r²SCAN predicts that Mn₅Ti₄Hf (space group P4/mmm) has a unit cell volume of 150.1 Å³, a number of formula units Z of 1 and a volume per atom of 15.01 Å³. r²SCAN gives Ba2LaAg2 (space group Cmmm) a unit cell volume (20 atoms) of 740.6 Å³ and a volume per atom of 37.03 Å³. PET-OMat-S (machine-learned potential) predicts that ilmenite-type ZnGeO₃ (space group R3̄) has a unit cell volume (hexagonal axes) of 310.2 Å³, a number of formula units Z of 6 and a volume per atom of 10.34 Å³. r2SCAN+rVV10 predicts that Ti₂CrS₆ (space group C2/m) has a unit cell volume (Z = 2) of 345.1 Å³.